Br6NaO2Os2 (space group Immm, orthorhombic) by r2SCAN+rVV10 → energy above hull 0.0 meV/atom, cohesive energy 3.76 eV/atom, states at Fermi level 0.54 per eV per atom, unenhanced Sommerfeld coefficient 14.0 mJ/(mol K²), density 6.05 g/cm³, formation energy with spin-orbit coupling -0.779 eV/atom
VPd6Ag5 (space group Cmmm) by r2SCAN → energy above hull 46 meV/atom, cohesive energy 3.74 eV/atom, states at Fermi level 0.44 per eV per atom, unenhanced Sommerfeld coefficient 12.4 mJ/(mol K²), density 10.78 g/cm³
Mg2Ni15Y2 (space group R-3m, rhombohedral) by r2SCAN → energy above hull 50 meV/atom, cohesive energy 4.48 eV/atom, states at Fermi level 0.83 per eV per atom, unenhanced Sommerfeld coefficient 37.0 mJ/(mol K²), density 7.58 g/cm³
B2FeV2 (space group Immm, orthorhombic) by r2SCAN → energy above hull 126 meV/atom, cohesive energy 5.89 eV/atom, states at Fermi level 0.43 per eV per atom, unenhanced Sommerfeld coefficient 5.10 mJ/(mol K²), density 6.33 g/cm³